formula  space group  system  method  remark  result
CaTe$_2$O$_5$  P2$_1$/c  oxygen self-interstitial  r2SCAN with HSE06 band edges  -  transition level above valence band (+2/0) 0.50 eV; transition level below conduction band (+2/0) 4.22 eV; transition level above valence band (0/-2) 2.59 eV; transition level below conduction band (0/-2) 2.12 eV
wurtzite AlN  -  substitutional carbon impurity at the nitrogen site neighboring a substitutional titanium impurity at the aluminum site  DFT-HSE06  at or just beyond a band edge in HSE06  transition level above valence band (-1/-2) 5.85 eV; transition level below conduction band (-1/-2) -0.25 eV
ScVO$_2$(SeO$_3$)$_2$  P2$_1$/c  substitutional molybdenum impurity at the vanadium site  DFT-HSE06  -  transition level above valence band (+1/0) 2.44 eV; transition level below conduction band (+1/0) 1.52 eV
BeSiP2  I-42d  O on P's site  DFT-HSE06  further charges may be stable  transition level above valence band (+1/-1) 1.52 eV; transition level below conduction band (+1/-1) 0.35 eV
AgMgGaSe$_3$  Cm  magnesium vacancy defect  r2SCAN+rVV10 with HSE06 band edges  further charges may be stable  transition level above valence band (-1/-2) 0.63 eV; transition level below conduction band (-1/-2) 0.66 eV
Mg3BiN  Pm-3m  Li on Mg's site  r2SCAN with HSE06 band edges  -  transition level above valence band (0/-1) 0.01 eV; transition level below conduction band (0/-1) 1.25 eV
bixbyite In$_2$O$_3$  Ia-3  substitutional gallium impurity at the indium site neighboring an indium vacancy defect  DFT-HSE06  -  transition level above valence band (0/-1) 2.21 eV; transition level below conduction band (0/-1) 0.39 eV; transition level above valence band (-1/-3) 2.23 eV; transition level below conduction band (-1/-3) 0.38 eV
MgCd3Te4  P-43m  interstitial H  DD-RSH-CAM  -  transition level above valence band (+1/-1) 1.51 eV; transition level below conduction band (+1/-1) 0.96 eV